First-principles data

Task: estimate the HSE06 hybrid DFT result for the Pb(4f7/2) photoemission peak of Pb2ZrTiO6 (space group R3m).
Answer: electron binding energy with the valence band edge E_v taken as zero 134.89 eV

Q: What does r2SCAN meta-GGA give for the Li(1s) photoemission peak of cation-ordered rock-salt Li3NbO4 (reference: lithium, in space group 229)?
A: The electron binding energy with the valence band edge E_v taken as zero is 52.55 eV, the core-level shift is -2.15 eV, the initial-state BE shift is -4.52 eV and the final-state contribution to the core-level shift is 2.38 eV.

Q: What does r2SCAN meta-GGA give for the Ag(3d) photoemission peak of orthorhombic AgInS2 (reference: silver, in space group 225)?
A: The electron binding energy with the valence band edge E_v taken as zero is 367.12 eV, the core-level shift is -1.18 eV, the initial-state BE shift is -2.15 eV and the final-state contribution to the core-level shift is 0.97 eV.

Task: estimate the r2SCAN meta-GGA result for the As(3d) photoemission peak of AsS2 (space group P21) (reference: arsenic, in space group 166).
Answer: electron binding energy with the valence band edge E_v taken as zero 41.88 eV, core-level shift 0.18 eV, initial-state BE shift -0.47 eV and final-state contribution to the core-level shift 0.65 eV

Task: estimate the HSE06 hybrid DFT result for the K(2p3/2) photoemission peak of KSbO3-type KBiO3.
Answer: electron binding energy with the valence band edge E_v taken as zero 289.23 eV

Task: estimate the r2SCAN meta-GGA result for the Zn(2p) photoemission peak of Zn2Ge3O8 (space group P4332) (reference: zinc, in space group 194).
Answer: electron binding energy with the valence band edge E_v taken as zero 1019.45 eV, core-level shift -2.35 eV, initial-state BE shift -4.60 eV and final-state contribution to the core-level shift 2.25 eV

Task: estimate the r2SCAN meta-GGA result for the Ga(2p) photoemission peak of Ag2GaAlO4 (space group P-3m1) (reference: gallium, in space group 64).
Answer: electron binding energy with the valence band edge E_v taken as zero 1115.86 eV, core-level shift -0.54 eV, initial-state BE shift -2.45 eV and final-state contribution to the core-level shift 1.91 eV